Calculations on Cr$_{4}$Mn (C2/m, monoclinic) with r2SCAN meta-GGA yield an avg. Bader vol. (Cr) of 13.4 Å3 and an avg. Bader vol. (Mn) of 13.7 Å3. With r2SCAN meta-GGA, we obtain for La$_{6}$PtIn$_{3}$ (Pnnm, orthorhombic) an avg. Bader vol. (La) of 27.1 Å3, an avg. Bader vol. (Pt) of 32.9 Å3 and an avg. Bader vol. (In) of 41.1 Å3. With r2SCAN meta-GGA, we obtain for Ta$_{3}$V$_{2}$Ge$_{3}$ (P6$_{3}$/mcm, hexagonal) an avg. Bader vol. (Ta) of 15.9 Å3, an avg. Bader vol. (V) of 10.6 Å3 and an avg. Bader vol. (Ge) of 17.8 Å3. With r2SCAN meta-GGA, we obtain for Cr$_{5}$Ta$_{3}$N$_{4}$ (P4mm, tetragonal) an avg. Bader vol. (Cr) of 11.3 Å3, an avg. Bader vol. (Ta) of 11.7 Å3 and an avg. Bader vol. (N) of 9.9 Å3. Calculations on Y2Cr3O12 (Fddd) with r2SCAN meta-GGA yield an avg. Bader vol. (Y) of 12.2 Å3, an avg. Bader vol. (Cr) of 7.0 Å3 and an avg. Bader vol. (O) of 15.8 Å3. With r2SCAN meta-GGA, we obtain for half-Heusler HoAuSn an avg. Bader vol. (Ho) of 17.1 Å3, an avg. Bader vol. (Au) of 28.3 Å3 and an avg. Bader vol. (Sn) of 28.4 Å3. With r2SCAN+rVV10, we obtain for ZrGeTe$_{3}$Se (Cmc2$_{1}$, orthorhombic) an avg. Bader vol. (Zr) of 14.5 Å3, an avg. Bader vol. (Ge) of 19.9 Å3, an avg. Bader vol. (Te) of 36.0 Å3 and an avg. Bader vol. (Se) of 30.4 Å3. With r2SCAN meta-GGA, we obtain for K2EuSi4O10F (P21/m) an avg. Bader vol. (K) of 20.6 Å3, an avg. Bader vol. (Eu) of 15.3 Å3, an avg. Bader vol. (Si) of 2.8 Å3, an avg. Bader vol. (O) of 18.3 Å3 and an avg. Bader vol. (F) of 16.5 Å3. With r2SCAN meta-GGA, we obtain for Ca$_{3}$Ge$_{2}$P$_{4}$ (P2$_{1}$/c, monoclinic) an avg. Bader vol. (Ca) of 14.1 Å3, an avg. Bader vol. (Ge) of 16.7 Å3 and an avg. Bader vol. (P) of 32.1 Å3. With r2SCAN meta-GGA, we obtain for Cu$_{8}$Ag (I4/mmm, tetragonal) an avg. Bader vol. (Cu) of 11.7 Å3 and an avg. Bader vol. (Ag) of 15.4 Å3. Calculations on Y2Ni3PdGa4 (P-4m2) with r2SCAN meta-GGA yield an avg. Bader vol. (Y) of 15.4 Å3, an avg. Bader vol. (Ni) of 16.3 Å3, an avg. Bader vol. (Pd) of 20.4 Å3 and an avg. Bader vol. (Ga) of 16.2 Å3. Calculations on beta-iron tetraphosphide with r2SCAN meta-GGA yield an avg. Bader vol. (Fe) of 10.1 Å3 and an avg. Bader vol. (P) of 15.6 Å3.